Compound  Space group  Theory  Cell volume V (Z = 2) [Å³]  Volume per atom [Å³]
tetragonal TlCuGa$_2$Te$_4$  I$\bar{4}$2m, No. 121  PET-OMat-S (machine-learned potential)  544.6  34.04